Simulation summary

| Formula | Symmetry | Case | Functional | Result |
|---|---|---|---|---|
| RbVP2S7 | C2 | at 600 kelvin | r²SCAN+rVV10 | median speed (heat carriers along the worst direction) 1.1 km/s; median lifetime (heat carriers along the worst direction) 1.3 ps |
| CeMnAsO | P4/nmm | at 300 K | DFT-r2SCAN | median speed (heat carriers along the best direction) 1.8 km/s; median lifetime (heat carriers along the best direction) 12 ps |
| CaGe4O9 | C2 | at 600 kelvin | DFT-r2SCAN | median speed (heat carriers along the best direction) 2.7 km/s; median lifetime (heat carriers along the best direction) 2.4 ps |
| lithium niobite (LiNbO2) | - | at 600 kelvin | DFT-r2SCAN | median speed (heat carriers along the worst direction) 3.2 km/s; median lifetime (heat carriers along the worst direction) 3.1 ps |
| YBiS3 | P2_1/m | at 300 kelvin | r²SCAN+rVV10 | median speed (heat carriers along the best direction) 1.7 km/s; median lifetime (heat carriers along the best direction) 18 ps |
| Mn(SeO4)2 | C2/m | at 300 K | r²SCAN+rVV10 | median speed (heat carriers) 2.6 km/s |
| tetragonal BiOCl | P4/nmm | at 300 K | r²SCAN+rVV10 | median speed (heat carriers along the best direction) 1.8 km/s; median lifetime (heat carriers along the best direction) 7.0 ps |
| RbCrCl3 | P-1 | at 300 kelvin | r²SCAN+U+rVV10 | median speed (heat carriers along the worst direction) 1.4 km/s; median lifetime (heat carriers along the worst direction) 2.8 ps |
| BaGd2O4 | Pnma | at 600 kelvin | DFT-r2SCAN | median speed (heat carriers along the best direction) 1.9 km/s; median lifetime (heat carriers along the best direction) 2.6 ps |
| Nd2Cu(SO4)2(TeO3)2 | P-1 | at 600 kelvin | DFT-r2SCAN | median speed (heat carriers) 2.3 km/s |
| ordered MoTe1.5Se0.5 | P-6m2 | at 600 kelvin | r²SCAN+rVV10 | median speed (heat carriers along the best direction) 2.0 km/s; median lifetime (heat carriers along the best direction) 18 ps |
| GeV2O6 | P-1 | at 600 K | r²SCAN+U | median speed (heat carriers along the worst direction) 2.3 km/s; median lifetime (heat carriers along the worst direction) 2.7 ps |
| FeAu3O6 | C2/m | at 600 kelvin | r²SCAN+U | median speed (heat carriers along the best direction) 2.5 km/s; median lifetime (heat carriers along the best direction) 8.4 ps |
| SnTeSe4 | C2/m | at 300 K | r²SCAN+rVV10 | median speed (heat carriers along the worst direction) 1.1 km/s; median lifetime (heat carriers along the worst direction) 52 ps |
| CoMn2O6 | C2/m | at 300 kelvin | r²SCAN+U+rVV10 | median speed (heat carriers along the worst direction) 1.6 km/s; median lifetime (heat carriers along the worst direction) 41 ps |
| strontium copper borate | I-42m | at 300 kelvin | DFT-r2SCAN | median speed (heat carriers along the worst direction) 1.6 km/s |
| arsenic(III) selenide | C2/m | at 300 kelvin | r²SCAN+rVV10 | median speed (heat carriers along the worst direction) 1.3 km/s; median lifetime (heat carriers along the worst direction) 20 ps |
| InCrSe3 | Pnma | at 300 K | r²SCAN+rVV10 | median speed (heat carriers along the best direction) 1.5 km/s; median lifetime (heat carriers along the best direction) 26 ps |
| Ba2RuO2Se2 | C2/m | at 300 kelvin | DFT-r2SCAN | median speed (heat carriers along the best direction) 1.4 km/s; median lifetime (heat carriers along the best direction) 8.9 ps |
| scandium oxide chloride | Pmmn | at 300 kelvin | r²SCAN+rVV10 | median speed (heat carriers along the worst direction) 1.8 km/s; median lifetime (heat carriers along the worst direction) 35 ps |
| γ-manganese(IV) oxide | C2/m | at 600 kelvin | r²SCAN+U | median speed (heat carriers along the best direction) 3.9 km/s; median lifetime (heat carriers along the best direction) 5.2 ps |
| CoTeSe2 | P2_1/m | at 300 kelvin | r²SCAN+rVV10 | median speed (heat carriers along the worst direction) 0.98 km/s; median lifetime (heat carriers along the worst direction) 15 ps |
| CaYbH2Cl2 | P4mm | at 300 kelvin | DFT-r2SCAN | median speed (heat carriers along the worst direction) 1.6 km/s; median lifetime (heat carriers along the worst direction) 10 ps |
| sodalite-type Ca4Al6O12S | I-43m | at 600 kelvin | DFT-r2SCAN | median speed (heat carriers) 3.0 km/s |